DFT results

CdHgZn5Te7 (R3m) by Stillinger-Weber (force field) → softest optical mode frequency at q = 0 (negative if unstable) 20.19 cm⁻¹
GaInLi2S4 (I-4, #82) by optB88-vdW → softest optical mode frequency at q = 0 (negative if unstable) 100.9 cm⁻¹
Pt2RhSc (P4/mmm, #123) by HSE → softest optical mode frequency at q = 0 (negative if unstable) 121.0 cm⁻¹
AgLaCa2F8 (I4/mmm, #139) by PET-MAD-S 1.6 (machine-learned potential) → softest optical mode frequency at q = 0 (negative if unstable) 96.81 cm⁻¹
KHCl2 (R-3m, #166), on the lattice of TlHCl2 by GGA-PBEsol → softest optical mode frequency at q = 0 (negative if unstable) 79.13 cm⁻¹, average electronic part of the relative permittivity 2.114, long-wavelength index of refraction (isotropic average) 1.454, birefringence n_∥ − n_⊥ relative to the optic axis 0.187
Sn4CdTe5 (I4), on the lattice of Sn4GeTe5 by r²SCAN → softest optical mode frequency at q = 0 (negative if unstable) -40.10 cm⁻¹
Hf2Co3Al (R-3m) by HSE → softest optical mode frequency at q = 0 (negative if unstable) 91.91 cm⁻¹
Cu2ZnSiS4 (Pmn21, #31) by r²SCAN → softest optical mode frequency at q = 0 (negative if unstable) 65.73 cm⁻¹, average electronic part of the relative permittivity 6.695, long-wavelength index of refraction (isotropic average) 2.588
Ca3SSe2 (P-3m1, #164) by MACE-MPA-0+D3(BJ) (machine-learned potential) → softest optical mode frequency at q = 0 (negative if unstable) 93.20 cm⁻¹
AlGa3N2P2 (P3m1) by r²SCAN (remark: doubtful: differences from other cells or methods may come from unequal k-meshes, smearings or other settings) → softest optical mode frequency at q = 0 (negative if unstable) 77.60 cm⁻¹
V7Ru (Im-3m) by GGA-PBEsol → softest optical mode frequency at q = 0 (negative if unstable) 199.5 cm⁻¹
cubic TiS2 (Fd-3m) by GFN1-xTB (tight binding) → softest optical mode frequency at q = 0 (negative if unstable) 25.73 cm⁻¹
HfNi2Si2 (I4/mmm) by PET-OMat-S (machine-learned potential) → softest optical mode frequency at q = 0 (negative if unstable) 132.1 cm⁻¹
SnSi4Ge5 (R3m) by PET-MAD-S 1.6 (machine-learned potential) → softest optical mode frequency at q = 0 (negative if unstable) 41.94 cm⁻¹
CoTa4Si (I422, #97), +1.6% uniaxial strain along [110], other dimensions held by PET-OMat-S (machine-learned potential) → softest optical mode frequency at q = 0 (negative if unstable) 68.12 cm⁻¹
AlZnLa (Imm2, #44), +2% biaxial strain in the (001) plane by r²SCAN → softest optical mode frequency at q = 0 (negative if unstable) 72.23 cm⁻¹